Calculated properties

With r2SCAN+rVV10, we obtain for trigonal Al2La3Se7 (P3) a total spin moment of 0.00 μB/formula unit.
Calculations on cubic perovskite barium lithium fluoride with GGA-PBE yield a total spin moment of 0.00 μB/formula unit.
Calculations on tetragonal PbRa2O4 (I4/mmm) with HSE06 yield a total spin moment of 0.00 μB/formula unit.
With HSE06, we obtain for Ga4SiS4 (I-4) a total spin moment of 0.00 μB/formula unit.